First-principles data

## La(CN2)F [Cmcm, #63], Va_N defect
DD-RSH-CAM results
(+/0) CTL above the VBM: 4.22 eV
(+/0) CTL below the CBM: 0.80 eV
(2−/3−) CTL above the VBM: 4.74 eV
(2−/3−) CTL below the CBM: 0.29 eV

## Na3ScF6 [P21/c], interstitial Sc
HSE06 results
(+/0) CTL above the VBM: 8.07 eV
(+/0) CTL below the CBM: 1.26 eV

## BiScO4 [Cmmm, #65], Sc_Bi defect
DD-RSH-CAM results
(−/2−) CTL above the VBM: 2.24 eV
(−/2−) CTL below the CBM: 0.42 eV

## orthorhombic BaZn2As2, Fe_Zn defect, Wyckoff position 4c at (0.1, 0.25, 0.05)
r2SCAN with HSE06 band edges results
remark: further charges may be stable
(+/0) CTL above the VBM: 0.14 eV
(+/0) CTL below the CBM: 0.65 eV
(0/−) CTL above the VBM: 0.58 eV
(0/−) CTL below the CBM: 0.20 eV

## NaSn2(PO4)3 [R-3c, #167], Sb_Sn defect
HSE06 results
(+/−) CTL above the VBM: 3.49 eV
(+/−) CTL below the CBM: 1.87 eV

## LaV2O6(IO3) [Pbcm, #57], Ni_V defect, Wyckoff position 4c at (0.47, 0.25, 0)
r2SCAN with HSE06 band edges results
(0/−) CTL above the VBM: 1.87 eV
(0/−) CTL below the CBM: 2.08 eV
(−/2−) CTL above the VBM: 1.90 eV
(−/2−) CTL below the CBM: 2.05 eV
(2−/3−) CTL above the VBM: 3.06 eV
(2−/3−) CTL below the CBM: 0.90 eV

## ZrSiO4 [I41/amd], Al on Si's site next to La on Zr's site
HSE06 results
(−/2−) CTL above the VBM: 1.07 eV
(−/2−) CTL below the CBM: 5.38 eV

## anorpiment (arsenic trisulfide), O_S defect, Wyckoff position 2i (0.24, 0.38, 0.25)
r2SCAN+rVV10 with HSE06 band edges results
(0/2−) CTL above the VBM: 2.49 eV
(0/2−) CTL below the CBM: 0.15 eV

## baddeleyite-type hafnium oxide, (Ba_Hf–Nb_Hf) defect complex
PBE0 results
remark: the host may rearrange around Ba_Hf–Nb_Hf(+1)
(+/−) CTL above the VBM: 1.77 eV

## sillimanite (Al2SiO5), O_i defect
HSE06 results
(−/2−) CTL above the VBM: 3.41 eV
(−/2−) CTL below the CBM: 3.67 eV

## cinnabar mercury telluride, Te_Hg defect
DD-RSH-CAM results
(0/2−) CTL above the VBM: 0.67 eV
(0/2−) CTL below the CBM: 0.27 eV

## MgZrIrIn [F-43m, #216], Sn_In defect
HSE06 results
(+/0) CTL above the VBM: 1.09 eV
(+/0) CTL below the CBM: 0.01 eV

## AgIn2PSe2 [I-4m2, #119], Mg_In defect
r2SCAN+rVV10 with HSE06 band edges results
(0/−) CTL above the VBM: 0.06 eV
(0/−) CTL below the CBM: 0.80 eV

## Cu2HgSiS4 [Pmn21], Ni on Cu's site
HSE06 results
(+/0) CTL above the VBM: 0.58 eV
(+/0) CTL below the CBM: 1.06 eV

## Ca3AlP3 [Pnma, #62], P_i defect
HSE06 results
remark: further charges may be stable
(0/−) CTL above the VBM: 1.02 eV
(0/−) CTL below the CBM: 0.54 eV

## Tm4O4(BO3)Cl [P21/c, #14], Eu_Tm defect, 4e site (0.32, 0.61, 0.78)
r2SCAN with HSE06 band edges results
remark: 4f levels left out
(+/0) CTL above the VBM: 0.68 eV
(+/0) CTL below the CBM: 5.86 eV
(0/−) CTL above the VBM: 3.61 eV
(0/−) CTL below the CBM: 2.92 eV
(−/2−) CTL above the VBM: 6.16 eV
(−/2−) CTL below the CBM: 0.38 eV